crystal	space group	functional	density [g/cm³]	energy above competing phases [meV/atom]	cohesive energy [eV/atom]	states at Fermi level [per eV per atom]
GeNi3Si5	No. 156	r2SCAN	5.34	44	4.86	0.28